Calculated properties

r2SCAN meta-GGA run on BaZrS3 in Cmc21 finished: unit-cell volume (20 atoms) = 522.0 Å³, volume per atom = 26.10 Å³
r2SCAN meta-GGA run on IrMn4Li7O12 in C2 finished: unit-cell volume (Z = 2) = 418.0 Å³, volume per atom = 8.709 Å³
r2SCAN meta-GGA run on Ti3Ta5Ir8Cu3Si8 in Amm2 finished: unit-cell volume (Z = 2) = 842.4 Å³, volume per atom = 15.60 Å³
r²SCAN+rVV10 run on ZnHg3Te4 in I-42m finished: unit-cell volume = 526.6 Å³, number of formula units Z = 2, volume per atom = 32.91 Å³